At the MACE-MPA-0 (machine-learned potential) level, Hf8Ta (I4/mmm) shows a volume of 21.8 Å³ per atom.

At the PET-OMat-S (machine-learned potential) level, KFeF6 (R-3) shows a volume of 15.2 Å³ per atom.

At the r²SCAN level, VRh8Ga2 (C2/m) shows a volume of 13.7 Å³ per atom.

According to HSE06, K₂NiH₄ (I4/mmm) has a volume of 17.5 Å³ per atom.

At the r²SCAN level, Rb2AuAgTe2 (C2/m) shows a volume of 41.2 Å³ per atom.

According to GGA-PBEsol, Pd2In3Ga (Pn-3m) has a volume of 20.5 Å³ per atom.

At the r²SCAN level, YCo₃Al₂ (P6₂22) shows a volume of 15.2 Å³ per atom.

At the GGA-PBEsol level, TaPd (P4/nmm) (-3% biaxial strain parallel to (001)) shows a volume of 15.8 Å³ per atom.

At the r²SCAN level, HfZrGe4 (C2/m) (2 + 2 superlattice) shows a volume of 18.0 Å³ per atom.

According to r²SCAN, Mn₂PtAl (Pnma) has a volume of 14.4 Å³ per atom.

At the GGA-PBEsol level, RaSr2S3 (P-3m1) shows a volume of 29.1 Å³ per atom.

According to PET-MAD-S 1.6 (machine-learned potential), CaCu4As2 (P42/mnm) has a volume of 15.5 Å³ per atom.

At the PET-OMAD-S (machine-learned potential) level, Sn₃SeTe₂ (P3̄m1) shows a volume of 29.3 Å³ per atom.

According to EAM (force field), TiTaCu (P4/nmm) (at 9 GPa) has a volume of 15.1 Å³ per atom.

At the GGA-PBEsol level, ErNiO2 (R-3m) (remark: not the ground state) shows a volume of 14.6 Å³ per atom.

According to mBEEF, W5Nb3 (P-4m2) has a volume of 16.5 Å³ per atom.

According to r²SCAN, Sr2Ag3Sn6 (P-62m) has a volume of 27.3 Å³ per atom.

According to r²SCAN, Pt₂B (P6₃/mmc) has a volume of 12.8 Å³ per atom.

At the MACE-MPA-0 (machine-learned potential) level, V₄MoIr₅ (P4/mmm) shows a volume of 14.0 Å³ per atom.

At the MS-PBEl level, Li2Cd2Ag (P4/m) (1 + 1 superlattice) shows a volume of 17.7 Å³ per atom.

At the r2SCAN+D3(BJ) level, Na₂AgRhCl₆ (R3) shows a volume of 23.7 Å³ per atom.

At the r2SCAN+rVV10 level, RbCaRuCl₆ (P312) shows a volume of 30.1 Å³ per atom.

According to r²SCAN, Rb₃Li₂TiF₉ (P3̄m1) has a volume of 14.8 Å³ per atom.

According to r2SCAN+rVV10, Sn₄TiS₄Se₆ (P3m1) has a volume of 24.3 Å³ per atom.